## WCdMg2O6(010) slab (P21)
r²SCAN results
surface energy: 1.2 J/m2

## PtIrGe2(010) slab (P21/m), 3.7 Å film
HISS results
remark: doubtful: it includes the strain energy of another functional's geometry
surface energy: 1.3 J/m2